Calculated properties

HSE06 hybrid DFT gives cubic copper nitride a lowest optical phonon at the zone centre (negative if imaginary) of 106.0 cm⁻¹. HSE06 hybrid DFT gives C15 NbCr2 (Fd-3m) (+1.6% uniaxial strain along [001], other dimensions held) a lowest optical phonon at the zone centre (negative if imaginary) of 191.3 cm⁻¹. GGA-PBEsol gives Li2Mg2TlGaO6 (C2) (+0.75% biaxial strain in the (001) plane) a lowest optical phonon at the zone centre (negative if imaginary) of 124.0 cm⁻¹, a mean electronic relative permittivity of 4.488 and a long-wavelength refractive index (mean over directions) of 2.118. BLYP gives cubic Au₃PS₄ (P-43m) a lowest optical phonon at the zone centre (negative if imaginary) of -25.45 cm⁻¹. vdW-DF2 predicts that rhombohedral aluminum monosulfide (R-3m) has a lowest optical phonon at the zone centre (negative if imaginary) of 95.12 cm⁻¹. PET-OMat-S (machine-learned potential) gives trigonal Ga₃In₃P₄Sb₂ (P3m1) (strained +1.5% in shear between [11-20] and [1-100]) a lowest optical phonon at the zone centre (negative if imaginary) of 27.17 cm⁻¹. r2SCAN meta-GGA predicts that tetragonal barium titanium sulfide (Ba₃Ti₂S₇) (I4/mmm) (under 2 GPa pressure) has a lowest optical phonon at the zone centre (negative if imaginary) of -87.42 cm⁻¹. DFT-LDA predicts that hexagonal MoCu₂ intermetallic (P6/mmm) has a lowest optical phonon at the zone centre (negative if imaginary) of 84.94 cm⁻¹. HSE06 hybrid DFT predicts that Cu7Si (Fm-3m) (-0.5% uniaxial strain along [110]) has a lowest optical phonon at the zone centre (negative if imaginary) of 80.45 cm⁻¹. When unstrained RbF (Fm-3m) is measured, the electronic permittivity is 1.93 (square of refractive index) and the refractive index is 1.396 (at 589 nm, 298 K). GGA-PBEsol predicts that B1 rubidium fluoride (+1% axial strain in the [110] direction) has a lowest optical phonon at the zone centre (negative if imaginary) of 143.1 cm⁻¹, a mean electronic relative permittivity of 2.139 and a long-wavelength refractive index (mean over directions) of 1.463. PET-OMat-S+D3(BJ) (machine-learned potential) gives Li4CaSb2 (R-3m) a lowest optical phonon at the zone centre (negative if imaginary) of 69.83 cm⁻¹. HSE06 hybrid DFT gives cubic perovskite MoBaO₃ (+1% uniaxial deformation along [001], cell otherwise fixed) a lowest optical phonon at the zone centre (negative if imaginary) of 139.7 cm⁻¹. GGA-PBEsol gives Au2ZnSiTe4 (I-42m) a lowest optical phonon at the zone centre (negative if imaginary) of 23.80 cm⁻¹. r2SCAN meta-GGA predicts that tetragonal AlGaNAs (P-4m2) (same cell size and shape as GaAlNP) has a lowest optical phonon at the zone centre (negative if imaginary) of 75.54 cm⁻¹. r2SCAN meta-GGA predicts that tetragonal vanadium ruthenium silicide (VRu₂Si) (P4/mmm) has a lowest optical phonon at the zone centre (negative if imaginary) of 143.8 cm⁻¹. MACE-MPA-0 (machine-learned potential) predicts that trigonal HfSiCSn (P3m1) has a lowest optical phonon at the zone centre (negative if imaginary) of 32.83 cm⁻¹. PET-OMat-S (machine-learned potential) gives monoclinic scandium gallium aluminum nitride (Sc₂GaAlN₄) (P2/m) a lowest optical phonon at the zone centre (negative if imaginary) of 133.6 cm⁻¹. MACE-MPA-0 (machine-learned potential) gives orthorhombic TaRhAl intermetallic (Imma) (same cell size and shape as TaCuAl) a lowest optical phonon at the zone centre (negative if imaginary) of -49.60 cm⁻¹. GGA-PBEsol predicts that rhombohedral Cd₅SSe₂Te₂ (R3m) has a lowest optical phonon at the zone centre (negative if imaginary) of 20.69 cm⁻¹, a mean lattice thermal conductivity at 300 K of 3.734 W/(m K), a lattice thermal conductivity across the c axis at 300 K of 4.060 W/(m K) and a mean lattice thermal conductivity at 300 K with a single isotope of each element of 3.776 W/(m K). HISS gives orthorhombic BeSiP₂ (Pna2₁) a lowest optical phonon at the zone centre (negative if imaginary) of 143.8 cm⁻¹. rVV10 predicts that trigonal NbWS₂Se₂ (P3m1) has a lowest optical phonon at the zone centre (negative if imaginary) of 21.56 cm⁻¹. r²SCAN+rVV10 predicts that rhombohedral Ge₂MnSe₄ (R-3m) has a lowest optical phonon at the zone centre (negative if imaginary) of 36.51 cm⁻¹. HSE06 hybrid DFT gives orthorhombic CoPd₅ intermetallic (Cmmm) a lowest optical phonon at the zone centre (negative if imaginary) of 118.8 cm⁻¹. r²SCAN+rVV10 gives Sn3S2Te4 (P3m1) (on the lattice of Zr3S2Te4) a lowest optical phonon at the zone centre (negative if imaginary) of 17.44 cm⁻¹.